First-principles data

Compound & Symmetry & System & Functional & Least vertical distance from the holes' band to the next, near its edge, in HSE06 [eV] & Mean mass of the heavier carrier in HSE06 [mₑ] \\
\hline
Cd2TeS & P-4m2 & carriers: both & HSE06 & 0.27 & 0.49 \\